compound & symmetry & functional & computed monolayer energy gap [eV] \\
\hline
orthorhombic Sc1 Te5 & No. 63 & r2SCAN+rVV10 & 0.00 \\
Pd2S3 & Cmcm & HSE06 & 1.40 \\
triclinic C$_{20}$H$_{28}$N$_{8}$Na$_{2}$NiO$_{6}$ & No. 2 & HSE06 & 4.40 \\